Computed values

Calculations on ScHfSnN (P-3m1) with PET-OMAD-S (machine-learned potential) yield a volume of the conventional unit cell of 130.9 Å³ and a number of atoms in the cell of 8.

With PET-OMat-S (machine-learned potential), we obtain for CoNiGe2 (Pmc2_1) a cell volume V (Z = 2) of 107.5 Å³.

Calculations on 2Ha-TaSe2 with rVV10 yield a cell volume (6 atoms) of 138.4 Å³.

Calculations on Ti5Ge (Cmmm) with r²SCAN yield a volume of the unit cell (12 atoms) of 197.8 Å³.

Calculations on YRu2Si2 (I4/mmm) with r²SCAN yield a cell volume V of 165.5 Å³ and a number of atoms in the cell of 10.

With r²SCAN+U, we obtain for CuMn2O4 (Imma) a unit cell volume (Z = 4) of 294.0 Å³.

Calculations on ZrS2 (I4_1/amd) with r²SCAN yield a volume of the unit cell (Z = 4) of 288.8 Å³.

With r²SCAN+rVV10, we obtain for CsNbMo2Te3 (P2_1/m) a volume of the conventional unit cell of 418.9 Å³, a number of formula units Z of 2 and a volume per atom of 29.92 Å³.

With MS-PBEl, we obtain for WRhPt (Imm2) a cell volume of 87.48 Å³ and a number of formula units Z of 2.

Calculations on Pb2V2O5(SeO3)2 (P-1) with rev-vdW-DF2 yield a unit cell volume of 479.7 Å³ and a number of atoms in the cell of 34.

With TPSS, we obtain for hexagonal InN a cell volume V of 64.04 Å³, a number of formula units Z of 2 and a volume per atom of 16.01 Å³.

Calculations on SrPbH6 (R-3) with r²SCAN-L yield a unit-cell volume (hexagonal axes, 24 atoms) of 281.4 Å³.